Simulation summary

| Crystal | Symmetry | Theory | Remark | Result |
|---|---|---|---|---|
| As2CuO7Sr | P2_1/c, monoclinic | r2SCAN+U | - | conventional cell volume 596.2 Å³; number of formula units Z 4; volume per atom 13.55 Å³ |
| PbS2 | P4_2/mnm, tetragonal | GGA-PBEsol | - | conventional cell volume 156.8 Å³; number of atoms in the cell 6 |
| OSnTi2 | Cmmm, orthorhombic | GGA-PBEsol | - | conventional cell volume (Z = 2) 122.6 Å³ |
| AuGeY | P6_3mc, hexagonal | HSE | - | conventional cell volume 124.9 Å³; number of atoms in the cell 6; volume per atom 20.81 Å³ |
| Ag5Te2S | C2/c | PET-OMAD-S (machine-learned potential) | - | conventional cell volume 771.4 Å³; number of formula units Z 4 |
| TmLi2In | Fm-3m | PBE+U | doubtful: the cell isn't fully relaxed | conventional cell volume (Z = 4) 360.8 Å³; volume per atom 22.55 Å³ |
| Br2I2LiMnNa | C2, monoclinic | GGA-PBEsol | - | conventional cell volume (14 atoms) 450.9 Å³ |
| Ag3Ni5 | Cmmm, orthorhombic | r²SCAN | doubtful | conventional cell volume 208.1 Å³; number of atoms in the cell 16 |
| BaO3Ti | P2_1/m, monoclinic | GGA-PBEsol | - | conventional cell volume 174.6 Å³; number of atoms in the cell 10 |
| BaCu4La | P6/mmm, hexagonal | r²SCAN | - | conventional cell volume (Z = 1) 135.2 Å³ |
| B2 GaRu | - | GGA-PBEsol | - | conventional cell volume 26.75 Å³; number of atoms in the cell 2; volume per atom 13.37 Å³ |
| orthorhombic perovskite KNbO3 | - | r²SCAN | - | conventional cell volume 130.2 Å³; number of atoms in the cell 10 |
| InB3N4 | Cm | GGA-PBEsol | - | conventional cell volume 137.9 Å³; number of formula units Z 2 |
| O4PSb | P2_1/m, monoclinic | HSE | - | conventional cell volume (Z = 2) 175.6 Å³ |
| AgFNa2Po | P4/mmm, tetragonal | r²SCAN | - | conventional cell volume (5 atoms) 104.7 Å³ |
| Ag2SiSe3 | P21/c | r²SCAN | - | conventional cell volume (Z = 4) 585.1 Å³ |